Calculated properties

| Formula | Space group | Method | Volume of the unit cell [Å³] | Number of atoms in the cell | Volume per atom [Å³] |
|---|---|---|---|---|---|
| IrSiP | No. 31 | DFT-r2SCAN | 91.25 | 6 | 15.21 |